First-principles data

Mg3Zn2Sn [P4/mmm], (110) surface, 9.4 Å film | GGA-PBEsol | work function 3.77 eV
(01-12) Cu$_{3}$Mg surface [No. 166] | r²SCAN | work function 4.18 eV
(100) CrV$_{8}$ surface [No. 139], 8.8 Å slab | GGA-PBEsol | work function 3.90 eV
(11-23) Sb$_{4}$S$_{3}$ surface [No. 166] | r2SCAN+rVV10 | work function 4.25 eV
(112) Bi$_{2}$SrK surface [No. 123] | r²SCAN | work function 3.24 eV
BaAgGaGe2 [I-4m2], (100) surface, 4.6 Å film | optB86b-vdW | work function 3.48 eV
Ti2V2GeSi [P4mm], (101) surface, ending in V over Ge | r²SCAN | work function 3.90 eV
Sc5Co4Sn [P4/mmm], (110) surface, 8.7 Å film | HSE12s (remark: doubtful) | work function 3.83 eV
(100) AlCuNi$_{2}$ surface [No. 123], NiCu termination above NiAl | r²SCAN | work function 4.67 eV
(011) ZnSc$_{2}$Y surface [No. 71], Sc termination above Zn | r²SCAN | work function 3.06 eV
In$_{4}$AuRh, thin (101)-oriented layer, approximately 7 Å thick, {111} in cubic notation, with aluminum replacing the outermost indium | GGA-PBEsol | work function 4.17 eV
(113) CuHfGeAs surface [No. 129] | r²SCAN | work function 4.61 eV
(20-21) Al$_{3}$Ti$_{4}$ surface [No. 191] | r²SCAN | work function 3.90 eV
PdGeSb [P21/c], (10-1) surface | RPBE | work function 4.48 eV
(100) Zr$_{3}$Hf$_{6}$N surface [No. 36] | r²SCAN | work function 3.10 eV
(10-10) Ni$_{2}$SrGe surface [No. 194], half a layer of Ge termination above SrNi$_{2}$ | r²SCAN | work function 3.83 eV
(001) Zn$_{5}$Au surface [No. 11], 11.3 Å slab | r²SCAN | work function 4.59 eV
(021) Al$_{2}$Fe$_{3}$Cr surface [No. 65], half a layer of Fe termination above Cr | r²SCAN | work function 3.98 eV
Ta2NbWRu2 [Cmmm], (100) surface, 6.7 Å film | HSE | work function 4.71 eV
(201) InRh$_{2}$Y$_{2}$ surface [No. 127] | r²SCAN | work function 3.56 eV
(10-10) Al$_{3}$Ga$_{2}$RuSc$_{3}$ surface [No. 189], 11.4 Å slab | GGA-PBEsol | work function 3.68 eV
(110) Pt$_{2}$Pd$_{4}$La$_{2}$B surface [No. 139], Pd$_{2}$Pt$_{2}$B termination above Pd | r²SCAN | work function 4.96 eV
Ag2Te3 [R-3m], (01-12) surface | r2SCAN+rVV10 | work function 4.73 eV
(010) Cu$_{5}$Ni surface [No. 38], 7.5 Å slab | vdW-DF2 | work function 4.80 eV